DFT results

## 2H-VS<sub>2</sub>
r2SCAN+rVV10 results
unit cell volume: 106.4 Å³
number of atoms in the cell: 6